First-principles data

* PF₅ [I4/m, No. 87]: r²SCAN+rVV10 shifted to the HSE06 gap refractive index at 589 nm (across c) 1.40, refractive index at 589 nm (along c) 1.42